Computed values

compound & space group & case & functional & result & expt. \\
\hline
orthorhombic Sc$_{2}$MgZn$_{8}$ intermetallic & Immm & - & r2SCAN & DOS at E$_{F}$ 0.37 per eV per atom & - \\
triclinic FrAm(SO$_{4}$)$_{2}$ & P-1 & - & r2SCAN & volume per atom 18.7 Å3/atom & - \\
triclinic PbCd$_{5}$Te$_{2}$S$_{4}$ & P1 & - & PET-OMAD-S (machine-learned potential) & bulk elastic modulus 44 GPa & - \\
monoclinic Pb$_{2}$Mn$_{3}$(HPO$_{4}$)$_{2}$(PO$_{4}$)$_{2}$ & P2$_{1}$/c & - & r2SCAN+U & magnetic moment 0.00 μB/atom & - \\
trigonal BiAlAsO$_{6}$ & P-31c & - & r2SCAN & mean Bader atomic volume of bismuth 15.4 Å3; mean Bader atomic volume of aluminum 3.1 Å3; mean Bader atomic volume of arsenic 5.8 Å3; mean Bader atomic volume of oxygen 12.5 Å3 & - \\
monoclinic Ca$_{2}$PdCu intermetallic & P2$_{1}$/m & - & r2SCAN & ΔE$_{f}$ -0.43 eV atom⁻¹ & - \\
hexagonal Ge2Sb2Te5 & P-3m1 & - & GW (G0W0 from HSE06) & calculated minimum vertical gap between the valence and conduction bands 0.63 eV; QP weight at the VBM 0.77; quasi-particle pole strength at the conduction band bottom 0.77 & optical gap = 0.5 eV (hexagonal) \\
cubic PbTiO$_{3}$ (110) covered by La$_{2}$Hf$_{2}$O$_{7}$ (110) & - & - & r2SCAN+rVV10 with HSE06 band edges & valence band lineup (La$_{2}$Hf$_{2}$O$_{7}$ measured from PbTiO$_{3}$) -0.68 eV; conduction band lineup (La$_{2}$Hf$_{2}$O$_{7}$ measured from PbTiO$_{3}$) 2.52 eV & - \\
monoclinic silver arsenide (Ag$_{3}$As$_{11}$) & Cm & biaxial ε$_{∥}$ = -1%, (001) plane & HSE06 & calculated lowest direct band-gap energy E$_{dir}$ 1.144 eV; strain energy 1.103 meV per atom & - \\
Cu2CdSnTe3Se & Cm & - & r2SCAN+rVV10 & mass per unit volume 6.02 g/cm^3; formation energy ΔE$_{cp}$ relative to the most competing phases 25 meV per atom; cohesive energy of the solid 3.19 eV atom⁻¹ & - \\
CaAl4O7 & C2/c & - & r2SCAN & number of electrons in occupied 3p states per Al atom 0.7; normalized first moment of the occupied Al 3p projected density of states about the VBM -3.06 eV; number of electrons in occupied 2p states per O atom 5.2; normalized first moment of the occupied O 2p projected density of states about the VBM -2.04 eV & - \\
hexagonal zirconium aluminum antimonide (Zr$_{6}$AlSb$_{2}$) & P-62m & - & r2SCAN & ⟨q$_{Bader}$⟩(Zr) 0.91 e; ⟨q$_{Bader}$⟩(Al) -1.72 e; ⟨q$_{Bader}$⟩(Sb) -1.88 e & - \\
Mo4Ru5Al & P4/mmm & +2.25% shear strain between [100] and [001] & PBEsol & electronic density of states near the Fermi level (within about 0.2 eV) 0.948 states/eV per atom; strain energy 3.500 meV per atom; shear component of the stress tensor 3.544 GPa & - \\
1T-PtS2 & P-3m1 & Br on S's site & r2SCAN+rVV10 with HSE06 band edges & no. of unpaired electrons for defect charge +1 0.00; no. of unpaired electrons for defect charge 0 1 & - \\
jeppeite (K2Ti6O13) & C2/m & (110) surface & r2SCAN & γ$_{surf}$ 0.80 J/m² & - \\
hexagonal titanium tin telluride (Ti$_{6}$SnTe$_{2}$) & P-62m & - & PET-OMat-S (machine-learned potential) & frequency of the lowest Γ-point optical mode (negative values denote imaginary frequencies) 74.57 cm^-1 & - \\